Simulation summary

formula  space group  functional  result
Au<sub>2</sub>La<sub>8</sub>Pd  C2/m, No. 12  r²SCAN  unit cell volume 679.4 Å³; number of atoms in the cell 22
Mn<sub>2</sub>O<sub>9</sub>Sr<sub>3</sub>V  P2/c, No. 13  r2SCAN+U  unit cell volume (Z = 2) 342.6 Å³; volume per atom 11.42 Å³
BiNa<sub>3</sub>S<sub>4</sub>Zn  R3m, No. 160  r2SCAN+rVV10  unit cell volume (hexagonal axes, 27 atoms) 582.9 Å³; volume per atom 21.59 Å³
BY<sub>2</sub>  R-3m, No. 166  LAK  unit cell volume (hexagonal axes) 248.5 Å³; number of atoms in the cell 9
Hf<sub>2</sub>Nb<sub>2</sub>Zn  I4/mmm, No. 139  r2SCAN+SOC  unit cell volume (10 atoms) 187.5 Å³
Nb<sub>8</sub>Si  C2/m, No. 12  r²SCAN  unit cell volume (Z = 8) 1264 Å³; volume per atom 17.55 Å³
europium hexaboride (EuB<sub>6</sub>)  Pm-3m, No. 221  optB86b-vdW  unit cell volume 71.19 Å³; number of atoms in the cell 7
Ga2Al2PSb3  Pm  PBEsol  unit cell volume (8 atoms) 213.0 Å³